InAlN2 (Pna21), electrons | r2SCAN with spin–orbit coupling | thermoelectric power at 900 K and a carrier density of 1e+18 cm⁻³ -446 μV K⁻¹ | thermoelectric power at 900 K and a carrier density of 1e+19 cm⁻³ -253 μV K⁻¹ | thermoelectric power at 900 K and a carrier density of 1e+20 cm⁻³ -97 μV K⁻¹
As₄Li₇V (C2/c, monoclinic) | r2SCAN | hull distance 0.0 meV per atom | cohesive energy of the solid 3.04 eV atom⁻¹ | ρ 3.10 g/cm³
BiFeMnO₁₂Sr₃Ta₂ (Cc, monoclinic) | r2SCAN | modulus of rigidity 62 GPa | modulus of elasticity in tension 159 GPa
InAs (001) with a Sc₃RuC₄ overlayer | r2SCAN with HSE06 band edges (remark: this method failed its lab check) | φBn -0.65 eV | φBp 0.90 eV
B₈GdY (Cmmm, orthorhombic) | r2SCAN | principal EFG component Vzz at the Gd site -4.51 ×10²¹ V/m² | asymmetry parameter of the electric field gradient at Gd 1 | magnitude of e²qQ/h at the Gd site 139 MHz | frequency of the uppermost Gd NQR line 79.9 MHz | principal EFG component Vzz at the Y site -2.21 ×10²¹ V/m² | asymmetry parameter of the electric field gradient at Y 0.69
Ca2ZnBiN (P4/mmm) | r2SCAN | cell volume per atom 20.6 A^3/atom
MgSiAs₂ (001)/InGaAs₂ (001) [zincblende (100)], fit 2 | r2SCAN+rVV10 | min. cross-interface atomic distance 2.37 Å
Al₆SSe₅ (P3m1, trigonal), (0001) biaxial strain, ε = +1.5% | HSE06+D3 | calculated band gap 1.96 eV
Cl₇Ga₂OSb (P2₁/m, monoclinic) | r2SCAN+rVV10 | magnitude of e²qQ/h at the Sb site 422 MHz | frequency of the uppermost Sb NQR line 118 MHz | principal EFG component Vzz at the O site -9.91 ×10²¹ V/m² | asymmetry parameter of the electric field gradient at O 0.30 | magnitude of e²qQ/h at the O site 6.13 MHz | frequency of the uppermost O NQR line 1.81 MHz
c-BN, shear strain of +1.5% between the [110] and [001] directions | non-SCC DFTB (tight binding) | softest optical mode frequency at q = 0 (negative if unstable) 837.4 1/cm
CdCo₄O₈ (C2/m, monoclinic) | r2SCAN+U | principal EFG component Vzz at the Cd site -8.27 ×10²¹ V/m² | asymmetry parameter of the electric field gradient at Cd 0.52
AlAuGa₂La (Imm2, orthorhombic) | r2SCAN | bare Drude plasma energy 4.15 eV | minimum Drude plasma frequency over polarization directions 3.77 eV | lowest plasmon energy 13.56 eV | −ε1/ε2 at 633 nm 0.06 | solar absorptance at zero transmittance 41 % | visible light transmittance of a 10 nm film 19 %